Simulation summary

formula & symmetry & system & method & largest effective nonlinear optical coefficient d_eff under phase matching at 1550 nm [pm/V] & phase-matched figure of merit d_eff²/n³ at 1550 nm [pm²/V²] & powder SHG coefficient at 1550 nm [pm/V] & d_max at 1550 nm for E(2ω) ∥ E(ω) [pm/V] \\
\hline
CuAlCl4 (cuprous aluminum tetrachloride) & I-4, tetragonal & wavelength: 1550 & at 1550 nm, r2SCAN carried to HSE06's gap by Miller's rule & 1.28 & 0.357 & 1.20 & 1.64 \\